Simulation summary

formula; symmetry; method; λ at the reflectance dip [nm]; minimum reflectance of the dip [%]
Ag3 Ca1 Pd2; P6/mmm; r2SCAN meta-GGA; 440; 40